hexagonal SmCuSn (P63mc) / r²SCAN + SOC (remark: The undoped crystal's own electrons and holes change the coefficient by 10 μV/K or more up to 10²⁰ per cm³ at 300 K, up to 10²⁰ at 600 K and up to 10²¹ at 900 K, and the second set's often at heavier doping and lower temperature too. Those values, of which some even have their sign reversed, hang on the overlap, and on giving electrons and holes the same relaxation time. r2SCAN can close a real gap. In the DFT code and without spin-orbit coupling, HSE06 gives these bands no gap) / S_undoped(300 K) with DOS scattering: 27 uV/K / S_undoped(600 K) with DOS scattering: 56 uV/K / S_undoped(900 K) with DOS scattering: 49 uV/K